First-principles data

When copper nickel selenide (Cu3Ni3Se8) (space group R-3m) is calculated with r2SCAN with spin–orbit coupling, the total spin magnetisation (μ₀M_spin) is 0.08 T.
We ran r²SCAN on V3WMn2 intermetallic (space group P4/mmm) and found that its number of electrons in occupied 3d states per V atom is 3.9, its occupied V 3d band center relative to the Fermi level is -1.84 eV, its number of electrons in occupied 5d states per W atom is 5.1, its occupied W 5d band center relative to the Fermi level is -2.43 eV, its number of electrons in occupied 3d states per Mn atom is 5.8 and its occupied Mn 3d band center relative to the Fermi level is -2.41 eV.
We ran r²SCAN on lanthanum rhodium palladium silicide (La2Rh3PdSi4) (space group P-4m2) and found that its resistivity × MFP, worst axis is 31.2 ×10⁻¹⁶ Ω m².
When potassium sodium protactinium chloride (KNaPaCl6) (space group P-31c) is calculated with r2SCAN+rVV10, the average Bader volume per K atom is 21.7 Å^3, the average Bader volume per Na atom is 9.1 Å^3, the average Bader volume per Pa atom is 19.6 Å^3 and the average Bader volume per Cl atom is 36.8 Å^3.
When chromium ruthenium zinc nitride (CrRu2ZnN) (space group P4/mmm) is calculated with GAM, the computed bandgap energy is 0.0 eV.
When lanthanum manganese oxide (La2MnO5) (space group P21/c) is calculated with r2SCAN+U, the net magnetization is 0.0 μB/atom.
We ran r2SCAN with HSE06 band edges on a native In interstitial (In_i) in bismuth indium oxide (Bi3InO6) (space group R-3) (under the most favorable growth conditions for the defect) (remark: further charges may be stable) and found that its defect formation energy with EF halfway between the VBM and CBM is 2.41 eV.
When titanium niobium nitride (Ti3NbN4) (space group Pmm2) is calculated with HSE06, the average DOS within approximately ±0.2 eV of the Fermi level is 0.162 states/eV per atom, the spin polarization near the Fermi level is -24.87 % and the maximum site-projected spin moment is 0.585 μ_B.